Calculated properties

Zn5Fe (space group Cmmm)
functional: DFT (r2SCAN)
energy above hull: 14 meV/atom
cohesive energy: 2.01 eV/atom
states at Fermi level: 0.25 per eV per atom
unenhanced Sommerfeld coefficient: 3.54 mJ/(mol K²)
density: 7.91 g/cm³

HfPr3As2F7 (space group P-3)
functional: a learned potential, harmonic, on a structure that the potential relaxed and DFT didn't
ratio of the lowest phonon gap's upper edge to its lower (1 if there is no gap) by a learned potential: 1
zero-point energy by a learned potential: 41.1 meV per atom
vibrational entropy at 298 K by a learned potential: 372 J/(mol K)

BiRh2La2 (space group P4/mbm)
functional: PBEsol+DMFT
electronic heat capacity coefficient γ: 9.060 mJ/(mol K²)

Sc2Al3Ge (space group R-3m)
functional: DFT (r2SCAN)
energy above hull: 96 meV/atom
cohesive energy: 4.31 eV/atom
states at Fermi level: 0.31 per eV per atom
unenhanced Sommerfeld coefficient: 4.32 mJ/(mol K²)
density: 3.83 g/cm³

YPd7Ge2 (space group I4/mmm)
functional: DFT (r2SCAN)
energy above hull: 31 meV/atom
cohesive energy: 4.71 eV/atom
states at Fermi level: 0.27 per eV per atom
unenhanced Sommerfeld coefficient: 6.3 mJ/(mol K²)
density: 9.73 g/cm³

Pt2NiO6 (space group P-31m)
functional: r²SCAN+U
isochoric heat capacity (50 K): 21.6 J/(mol K)
isochoric heat capacity (100 K): 61.2 J/(mol K)
isochoric heat capacity (200 K): 125.1 J/(mol K)
isochoric heat capacity (298 K): 164.7 J/(mol K)
isochoric heat capacity (600 K): 206.1 J/(mol K)
isochoric heat capacity (1000 K): 217.8 J/(mol K)

PtNiCo8Ir4 (space group C2)
functional: PBEsol+DMFT
electronic heat capacity coefficient γ: 157.6 mJ/(mol K²)

Zn7MgSr2 (space group P-4m2)
functional: DFT (r2SCAN)
energy above hull: 21 meV/atom
cohesive energy: 1.78 eV/atom
states at Fermi level: 0.51 per eV per atom
unenhanced Sommerfeld coefficient: 12.0 mJ/(mol K²)
density: 5.22 g/cm³